First-principles data

| formula | space group | method | result |
|---|---|---|---|
| monoclinic PdTe2 | C2/m | r2SCAN+rVV10 | states at Fermi level with spin-orbit coupling 0.48 per eV per atom |
| monoclinic AuPd6V2 | C2/m | DFT-r2SCAN | states at Fermi level with spin-orbit coupling 0.68 per eV per atom |
| tetragonal Pt5Ba2P | I4mm | DFT-r2SCAN | states at Fermi level with spin-orbit coupling 0.21 per eV per atom |
| cubic ZnPtRuMn | F-43m | DFT-r2SCAN | states at Fermi level with spin-orbit coupling 0.59 per eV per atom; cohesive energy with spin-orbit coupling 4.34 eV/atom |
| orthorhombic InAgHf | Pmmn | DFT-r2SCAN | states at Fermi level with spin-orbit coupling 0.60 per eV per atom |
| tetragonal SnRh5Mn2B2 | P4/mbm | DFT-r2SCAN | states at Fermi level with spin-orbit coupling 0.19 per eV per atom |
| monoclinic Au2RuLa8 | C2/m | DFT-r2SCAN | states at Fermi level with spin-orbit coupling 0.96 per eV per atom |
| LaPt2Al2 | P4/nmm | DFT-r2SCAN | states at Fermi level with spin-orbit coupling 0.68 per eV per atom; cohesive energy with spin-orbit coupling 5.45 eV/atom |
| ZrTaS4 | C2/m | r2SCAN+rVV10 | states at Fermi level with spin-orbit coupling 0.36 per eV per atom; cohesive energy with spin-orbit coupling 5.79 eV/atom |
| monoclinic Ir2Ni6V | C2/m | DFT-r2SCAN | states at Fermi level with spin-orbit coupling 0.89 per eV per atom; cohesive energy with spin-orbit coupling 5.12 eV/atom |
| trigonal MnSbTe | P3m1 | r2SCAN+rVV10 | states at Fermi level with spin-orbit coupling 0.42 per eV per atom |
| orthorhombic Yb5Si4 | Pnma | DFT-r2SCAN | states at Fermi level with spin-orbit coupling 3.74 per eV per atom |
| Hf2Ni3Al5 | Cmc21 | DFT-r2SCAN | states at Fermi level with spin-orbit coupling 0.37 per eV per atom; cohesive energy with spin-orbit coupling 4.98 eV/atom |
| monoclinic AuPdCa3 | P21/c | DFT-r2SCAN | states at Fermi level with spin-orbit coupling 0.52 per eV per atom |
| tetragonal Rh4La2GeSb3 | P-4m2 | DFT-r2SCAN | states at Fermi level with spin-orbit coupling 0.52 per eV per atom |
| monoclinic HfPuCl6 | C2/m | r2SCAN+rVV10 | states at Fermi level with spin-orbit coupling 0.20 per eV per atom |
| La2Mg4NiIr | Amm2 | DFT-r2SCAN | states at Fermi level with spin-orbit coupling 0.62 per eV per atom; cohesive energy with spin-orbit coupling 3.53 eV/atom |
| orthorhombic Ir5V4Ti | Pmma | DFT-r2SCAN | states at Fermi level with spin-orbit coupling 0.53 per eV per atom; cohesive energy with spin-orbit coupling 6.14 eV/atom |
| orthorhombic AlWV | Cmcm | DFT-r2SCAN | states at Fermi level with spin-orbit coupling 0.36 per eV per atom; cohesive energy with spin-orbit coupling 5.41 eV/atom |
| rhombohedral Y8SiTe4S3 | R-3m | r2SCAN+rVV10 | states at Fermi level with spin-orbit coupling 0.40 per eV per atom |
| Hf3Ni3PdAs4 | Pm | DFT-r2SCAN | states at Fermi level with spin-orbit coupling 0.12 per eV per atom |
| Na2ZnSn3 | Cm | DFT-r2SCAN | states at Fermi level with spin-orbit coupling 0.20 per eV per atom |
| cubic SnRhNiHf | F-43m | DFT-r2SCAN | states at Fermi level with spin-orbit coupling 0.61 per eV per atom |
| tetragonal CuPtZr | I4mm | DFT-r2SCAN | states at Fermi level with spin-orbit coupling 0.38 per eV per atom; cohesive energy with spin-orbit coupling 5.61 eV/atom |
| rhombohedral ZnCuPt2Sc4 | R-3m | DFT-r2SCAN | states at Fermi level with spin-orbit coupling 0.55 per eV per atom; cohesive energy with spin-orbit coupling 4.82 eV/atom |
| Zr2NbIr9 | P4/mmm | DFT-r2SCAN | states at Fermi level with spin-orbit coupling 0.53 per eV per atom; cohesive energy with spin-orbit coupling 7.01 eV/atom |
| orthorhombic PtIrMo2 | Pmm2 | DFT-r2SCAN | states at Fermi level with spin-orbit coupling 0.52 per eV per atom |
| tetragonal Rh5Hf4Mg | P4/mmm | DFT-r2SCAN | states at Fermi level with spin-orbit coupling 0.62 per eV per atom; cohesive energy with spin-orbit coupling 6.10 eV/atom |
| hexagonal Rh6CrW | P-6m2 | DFT-r2SCAN | states at Fermi level with spin-orbit coupling 0.85 per eV per atom; cohesive energy with spin-orbit coupling 5.53 eV/atom |
| Hf2NiGeSi | C2/m | DFT-r2SCAN | states at Fermi level with spin-orbit coupling 0.55 per eV per atom |
| monoclinic Mo3W2Nb2 | C2/m | DFT-r2SCAN | states at Fermi level with spin-orbit coupling 0.47 per eV per atom |
| trigonal BiAuCu | P-3m1 | r2SCAN+rVV10 | states at Fermi level with spin-orbit coupling 0.34 per eV per atom |